DFT results

We ran r²SCAN on orthorhombic Ag2ScF5 in Pnma, #62 and found that its elastic stiffness constant C11 is 88.1 GPa, its elastic stiffness constant C12 is 58.4 GPa, its elastic stiffness constant C13 is 53.6 GPa, its elastic stiffness constant C22 is 129 GPa, its elastic stiffness constant C23 is 65.9 GPa and its elastic stiffness constant C33 is 85.3 GPa. We ran r2SCAN+U on CaVP4O12 in C2/c and found that its elastic stiffness constant C46 is -15.4 GPa. We ran r2SCAN+rVV10 on Ba(OH)I in Pnma and found that its elastic stiffness constant C11 is 45.4 GPa, its elastic stiffness constant C12 is 15.3 GPa, its elastic stiffness constant C13 is 17.4 GPa, its elastic stiffness constant C22 is 55.4 GPa, its elastic stiffness constant C23 is 17.4 GPa and its elastic stiffness constant C33 is 30.2 GPa. When monoclinic Mg2PdF8 in C2/m, #12 is calculated with r²SCAN, the elastic stiffness constant C44 is 31.7 GPa, the elastic stiffness constant C55 is 18.9 GPa, the elastic stiffness constant C66 is 23.2 GPa, the elastic stiffness constant C15 is 12.2 GPa, the elastic stiffness constant C25 is -6.0 GPa and the elastic stiffness constant C35 is -3.0 GPa. When monoclinic LiSnF5 in C2/c, #15 is calculated with r²SCAN, the elastic stiffness constant C46 is 4.3 GPa. We ran r2SCAN+rVV10 on monoclinic AsP in P2_1/m, #11 and found that its elastic stiffness constant C46 is -2.2 GPa. We ran r2SCAN+U+rVV10 on triclinic CoAuF6 in P-1, #2 and found that its elastic stiffness constant C11 is 76.1 GPa, its elastic stiffness constant C12 is 17.4 GPa, its elastic stiffness constant C13 is 35.6 GPa, its elastic stiffness constant C22 is 39.9 GPa, its elastic stiffness constant C23 is 23.8 GPa and its elastic stiffness constant C33 is 66.9 GPa. When triclinic Ag5Au3S4 in P1, #1 is calculated with r²SCAN, the elastic stiffness constant C11 is 72.4 GPa, the elastic stiffness constant C12 is 46.8 GPa, the elastic stiffness constant C13 is 54.9 GPa, the elastic stiffness constant C22 is 50.8 GPa, the elastic stiffness constant C23 is 52.5 GPa and the elastic stiffness constant C33 is 71.1 GPa.